DFT results

DFT-PBEsol gives Ba₂SSe in R3̄m a unit cell volume (hexagonal axes) of 402.6 Å³ and a number of formula units Z of 3.

MACE-MPA-0 (machine-learned potential) gives YSc₄BN₆ in P4mm a unit cell volume of 140.6 Å³ and a number of atoms in the cell of 12.

DFT-r2SCAN predicts that Mn2ZnN in Cmcm has a unit cell volume (Z = 4) of 188.5 Å³.

DFT-r2SCAN predicts that In₂Ga₄AlAs₇ in R3m has a volume of the unit cell (hexagonal axes) of 1024 Å³, a number of atoms in the cell of 42 and a volume per atom of 24.37 Å³.

PBE+D3(BJ) predicts that sodium triselenide in Cmc2₁ has a unit cell volume of 475.1 Å³ and a number of atoms in the cell of 20.

DFT-r2SCAN gives RbNiO₆I in P312 a conventional cell volume of 137.3 Å³ and a number of atoms in the cell of 9.

Stillinger-Weber (force field) predicts that Cd₃Hg₂Se₂Te₃ in Cm has a unit cell volume of 628.7 Å³, a number of formula units Z of 2 and a volume per atom of 31.43 Å³.

PET-MAD-S 1.6 (machine-learned potential) predicts that Cu₄BeZnGe₂Se₆Te₂ in Pm has a unit cell volume of 357.9 Å³, a number of atoms in the cell of 16 and a volume per atom of 22.37 Å³.

r2SCAN+U predicts that LaCuTa₂O₇Br in P4/mmm has a volume of the unit cell of 177.7 Å³ and a number of atoms in the cell of 12.

DFT-r2SCAN gives Li2BeSiSe4 in Pc a volume of the conventional unit cell (Z = 2) of 338.7 Å³.

r2SCAN+U gives LuFeF₆ in Fm3̄m a unit cell volume (32 atoms) of 536.6 Å³.

DFT-r2SCAN gives Nb₃Mo₃Al₂ in R32 a unit cell volume (hexagonal axes) of 389.5 Å³, a number of formula units Z of 3 and a volume per atom of 16.23 Å³.

DFT-r2SCAN predicts that platinum silicide in C2/m has a volume of the unit cell (8 atoms) of 129.5 Å³.

PET-MAD-S 1.6 (machine-learned potential) gives Hf₅ZrS₃ in R3 a unit-cell volume (hexagonal axes, Z = 3) of 525.9 Å³.

DFT-r2SCAN predicts that In₄Hf₂PbO₁₂ in P1 has a unit cell volume of 237.7 Å³ and a number of formula units Z of 1.

DFT-r2SCAN gives cristobalite-type aluminum phosphate in I4̄ a unit cell volume (12 atoms) of 185.3 Å³.

GFN1-xTB (tight binding) gives rock-salt indium nitride a unit cell volume (8 atoms) of 114.8 Å³.

DFT-HSE06 gives chalcopyrite AgFeSe₂ in I4̄2d a unit cell volume (Z = 4) of 394.4 Å³.

DFT-r2SCAN predicts that InIrLi₂ in I4/mmm has a unit cell volume (Z = 2) of 120.5 Å³.

PET-OMAD-S (machine-learned potential) predicts that BaAgP in P6₃/mmc has a conventional cell volume of 151.1 Å³ and a number of atoms in the cell of 6.

r2SCAN+rVV10 predicts that CoS in P63mc has a unit cell volume (4 atoms) of 70.56 Å³.

r2SCAN+rVV10 gives HfSnO₄ in P2/c a volume of the conventional unit cell of 143.9 Å³, a number of atoms in the cell of 12 and a volume per atom of 11.99 Å³.

DFT-PBEsol predicts that TiIrCoGe in I4̄m2 has a conventional cell volume of 105.0 Å³ and a number of atoms in the cell of 8.

r2SCAN+rVV10 predicts that K4Na2O in I4/mmm has a volume of the conventional unit cell of 607.9 Å³, a number of atoms in the cell of 14 and a volume per atom of 43.42 Å³.